Calculated properties

Task: estimate the r2SCAN result for tetragonal Cl4NaSr [I4_1/amd].
Answer: net magnetic moment per formula unit 0.00 μB

Task: estimate the r2SCAN result for monoclinic In2Mn7O6 [C2/m] (remark: another spin order may be lower).
Answer: net magnetic moment 31.02 μB per formula unit

Task: estimate the r2SCAN+rVV10 result for trigonal Al2S4Ti [P-3m1] (remark: the magnetic order is undecided).
Answer: magnetic moment 0.00 μB/formula unit

Q: What does PBEsol give for orthorhombic Fe3Ni2 [Pmna]?
A: The magnetic moment is 8.86 μB per formula unit.

Q: What does HSE06 give for pyrite-type tin(IV) oxide [Pa-3]?
A: The magnetic moment is 0.00 μB/formula unit.

Task: estimate the r2SCAN result for LiIn3AlSnSb3 [Cm].
Answer: magnetic moment 0.00 μB per formula unit

Q: What does r2SCAN+U give for Mn3F10 [P-1]?
A: The net moment is 11.00 μB per formula unit.

Task: estimate the HSEsol result for Heusler Co2FeGe.
Answer: net magnetic moment per formula unit 6.0 μB

Task: estimate the PBE result for tetragonal MnNi2Ta [I4/mmm].
Answer: net moment 2.4 μB per formula unit

Task: estimate the optB86b-vdW result for cubic PbRaSe2 [Fm-3m].
Answer: net magnetic moment per formula unit 0.00 μB

Task: estimate the HSE06 result for orthorhombic CaO4Y2 [Cmce].
Answer: net magnetic moment 0.00 μB per formula unit

Q: What does HSE06+D3 give for ZnGa2SiSb4 [Pmn21]?
A: The total spin moment is 0.00 μB/formula unit.

Task: estimate the PBE result for monoclinic Cr3MoO8 [Pm] (remark: another spin order may be lower).
Answer: net moment 7.31 μB/formula unit

Task: estimate the r2SCAN+U+rVV10 result for Bi2CoO5 [C2/m] (remark: the magnetic order is undecided).
Answer: magnetic moment 1.6 μB/formula unit

Q: What does r2SCAN give for β-tellurium(IV) oxide [Pbca]?
A: The magnetic moment is 0.00 μB/formula unit.

Task: estimate the HSEsol result for K2PdBr2Cl4 [I4/mmm].
Answer: magnetic moment 0.00 μB/formula unit

Task: estimate the r2SCANh result for rhombohedral O24P6SeTaTi2 [R3].
Answer: net magnetic moment 0.00 μB/formula unit

Task: estimate the PBEsol result for tetragonal Al2La3O9Ru [P4/mmm].
Answer: magnetic moment per formula unit 0.26 μB

Q: What does r2SCAN give for orthorhombic F6HgPd2 [Pmn2_1]?
A: The magnetic moment is 0.00 μB per formula unit.

Task: estimate the r2SCAN result for monoclinic CdLi2S4Sn [Pc].
Answer: magnetic moment per formula unit 0.00 μB

Task: estimate the r2SCAN result for Pd2Si [P-62m].
Answer: total spin moment 0.00 μB per formula unit

Task: estimate the PBE result for orthorhombic Co5Rh [Pmm2] (remark: another spin order may be lower).
Answer: net magnetic moment 8.98 μB/formula unit

Task: estimate the r2SCAN result for monoclinic BiK5O4W [P2_1].
Answer: total magnetic moment 0.00 μB per formula unit

Task: estimate the r2SCAN result for monoclinic InLi3O8P2 [C2/m].
Answer: total spin moment per formula unit 0.00 μB

Q: What does HSE06 give for tetragonal Ag2Se4SiSr [I-42m]?
A: The magnetic moment is 0.00 μB/formula unit.

Q: What does r2SCAN+rVV10 give for rhombohedral Mn2NiO6V [R3]?
A: The magnetic moment is 7.0 μB per formula unit.

Task: estimate the r2SCAN+rVV10 result for monoclinic Bi15Ni26S16 [Pm] (remark: the magnetic order is undecided).
Answer: magnetic moment 0.00 μB per formula unit

Q: What does r2SCAN+rVV10 give for CaCoB [P4/nmm]?
A: The total spin moment per formula unit is 0.00 μB.

Q: What does r2SCAN give for L12 titanium trialuminide [Pm-3m]?
A: The net magnetic moment is 0.00 μB per formula unit.

Q: What does PBEsol give for tetragonal Co3FeMnNi3 [P4mm] (remark: another spin order may be lower)?
A: The net magnetic moment is 10.78 μB per formula unit.

Task: estimate the r2SCAN result for hexagonal Ca2Ge3Pd [P6/mmm].
Answer: magnetic moment 0.00 μB/formula unit

Q: What does r2SCAN give for A15 triniobium germanide (remark: the magnetic order is undecided)?
A: The total spin moment is 0.51 μB/formula unit.